Q: What does r²SCAN, with polar phonons by Feynman's polaron give for mercuric sulfate (HgSO$_{4}$) (space group Pmn2$_{1}$)?
A: The effective mass of the large electron polaron is 0.636 mₑ.

Q: What does r²SCAN+rVV10, with polar phonons by Feynman's polaron give for aluminum monosulfide (AlS) (space group R3m)?
A: The effective mass of the large electron polaron is 0.602 mₑ.

Q: What does r²SCAN+rVV10, with polar phonons by Feynman's polaron give for ordered BiI$_{2.5}$Cl$_{0.5}$ (space group Cm)?
A: The effective mass of the large electron polaron is 0.379 mₑ.

Task: estimate the r²SCAN+rVV10, with polar phonons by Feynman's polaron result for Zn2GeSe4 (space group I-4).
Answer: effective mass of the large electron polaron 0.175 mₑ

Q: What does r²SCAN+rVV10, with polar phonons by Feynman's polaron give for marshite (copper iodide)?
A: The effective mass of the large electron polaron is 0.188 mₑ and the Fröhlich polaron mass for holes is 0.901 mₑ.

Q: What does r²SCAN+rVV10 give for rock-salt magnesium selenide?
A: The effective mass of the large electron polaron is 0.370 mₑ, the Fröhlich polaron mass for holes is 1.343 mₑ, the dimensionless Fröhlich parameter α (electrons) is 1.16, the Fröhlich polaron binding energy for electrons is 46.5 meV, the hole Fröhlich coupling constant α is 2.10 and the binding energy of the large hole polaron is 85.2 meV.

Q: What does r²SCAN, with polar phonons by Feynman's polaron give for anatase (titania)?
A: The effective mass of the large electron polaron is 0.865 mₑ and the Fröhlich polaron mass for holes is 2.728 mₑ.

Task: estimate the r²SCAN, with polar phonons by Feynman's polaron result for KCuSe (potassium copper selenide) (space group P6$_{3}$/mmc).
Answer: effective mass of the large electron polaron 0.133 mₑ and Fröhlich polaron mass for holes 0.642 mₑ

Task: estimate the r²SCAN, with polar phonons by Feynman's polaron result for BeGa$_{2}$O$_{4}$ (beryllium gallium oxide) (space group Fd-3m).
Answer: effective mass of the large electron polaron 0.451 mₑ